1. wurtzite AlN in P63mc, B on Al's site next to Sc on Al's site: DFT-HSE06 M_tot (q = +1) 1 μ_B, M_tot (q = 0) 0 μ_B, M_tot (q = -1) 1 μ_B
2. rhombohedral perovskite lanthanum aluminium oxide, Si–vacancy defect pair (Si_Al–Vac_Al): DFT-HSE06 (remark: the host may rearrange around Si_Al–v_Al(+1)) M_tot (q = +1) 1 μ_B
3. monoclinic gallium sesquioxide, C–Ge defect pair (C_O–Ge_Ga): DFT-HSE06 (remark: the host may rearrange around C_O–Ge_Ga(+7); C_O–Ge_Ga(+7) may not be converged) M_tot (q = +7) 0 μ_B
4. α-quartz silicon(IV) oxide in No. 154, Al–S defect pair (Al_Si–S_O): DFT-HSE06 M_tot (q = +2) 1 μ_B, M_tot (q = +1) 0 μ_B, M_tot (q = 0) 1 μ_B, M_tot (q = -1) 0 μ_B
5. ordered Hf₀.₅Zr₀.₅O₂ in No. 7, Al–Si defect pair (Al_Zr–Si_Hf), modeled as an ordered alloy: DFT-HSE06 (remark: the host may rearrange around Al_Zr–Si_Hf(+2); another spin is within 0.1 eV) M_tot (q = +2) 3 μ_B
6. baddeleyite (zirconium(IV) oxide), Ta–Y defect pair (Ta_Zr–Y_Zr): DFT-HSE06 M_tot (q = +1) 1 μ_B, M_tot (q = 0) 0 μ_B, M_tot (q = -1) 1 μ_B
7. wurtzite BeO in P63mc, F on O's site next to a vacancy of O: DFT-HSE06 (remark: F_O–v_O(-2) has rearranged away from the named sites) M_tot (q = -2) 1 μ_B
8. Si (elemental silicon), In–O defect pair (In_Si–Oᵢ): DFT-HSE06 M_tot (q = +1) 0 μ_B, M_tot (q = 0) 1 μ_B, M_tot (q = -1) 0 μ_B
9. 4H-carborundum, O–H defect pair (O_C–Hᵢ): DFT-HSE06 M_tot (q = +3) 0 μ_B, M_tot (q = +1) 0 μ_B, M_tot (q = -1) 0 μ_B
10. InP (indium monophosphide), N–vacancy defect pair (N_P–Vac_In): DFT-HSE06 (remark: N_P–v_In(+1) can rearrange into a lower defect; the host may rearrange around N_P–v_In(+1); N_P–v_In can rearrange into a lower defect) M_tot (q = +1) 0 μ_B
11. HfSiO₄ (hafnium(IV) silicate) in No. 141, Ti–vacancy defect pair (Ti_Hf–Vac_Hf): DFT-HSE06 (remark: Ti_Hf–v_Hf(-5) may not be converged) M_tot (q = -5) 1 μ_B
12. Ge (germanium), Ga–O defect pair (Ga_Ge–Oᵢ): DFT-HSE06 M_tot (q = -1) 0 μ_B
13. BN in F-43m, O on N's site next to a vacancy of B: DFT-HSE06 M_tot (q = +1) 1 μ_B, M_tot (q = 0) 2 μ_B, M_tot (q = -1) 1 μ_B, M_tot (q = -2) 0 μ_B
14. InGaZnO₄ (indium gallium zinc oxide) in No. 10, Si–vacancy defect pair (Si_Ga–Vac_In), modeled as an ordered alloy: DFT-HSE06 (remark: Si_Ga–v_In can rearrange into a lower defect) M_tot (q = -1) 1 μ_B, M_tot (q = -2) 0 μ_B
15. diamond (carbon), Al–Sn defect pair (Al_C–Sn_C): DFT-HSE06 M_tot (q = +1) 0 μ_B, M_tot (q = 0) 1 μ_B, M_tot (q = -1) 0 μ_B
16. m-hafnium(IV) oxide, Y–F defect pair (Y_Hf–Fᵢ): DFT-HSE06 (remark: Y_Hf–F_i(0) can rearrange into a lower defect; the host may rearrange around Y_Hf–F_i(0); Y_Hf–F_i can rearrange into a lower defect) M_tot (q = 0) 0 μ_B
17. GaAs (gallium monoarsenide), C–Cu defect pair (C_As–Cu_Ga): DFT-HSE06 (remark: another spin is within 0.1 eV) M_tot (q = -1) 2 μ_B